Computed values

InLuO3 (No. 63) / HSE06 / conventional cell volume (Z = 4): 242.4 Å³
Cs3La3Si2I4 (No. 9) / PET-MAD-S 1.6 (machine-learned potential) / conventional cell volume: 2117 Å³ / number of formula units Z: 4
YFe2Ge2 (No. 139) / PBE / conventional cell volume: 162.9 Å³ / number of formula units Z: 2 / volume per atom: 16.29 Å³
PbCdSe2 (No. 123) / rVV10 / conventional cell volume: 110.2 Å³ / number of formula units Z: 1
ruthenium oxide (RuO2) (No. 136) / MACE-MPA-0 (machine-learned potential) / conventional cell volume (6 atoms): 65.83 Å³
cubic sodium tungsten bronze (NaWO3) / PET-MAD-S 1.6 (machine-learned potential) / conventional cell volume (5 atoms): 58.43 Å³
Ba3ReN4 (No. 31) / r2SCAN / conventional cell volume (16 atoms): 362.1 Å³
BaSr3Ca4Bi4S2 (Amm2) / HSE06 / conventional cell volume (28 atoms): 970.7 Å³ / volume per atom: 34.67 Å³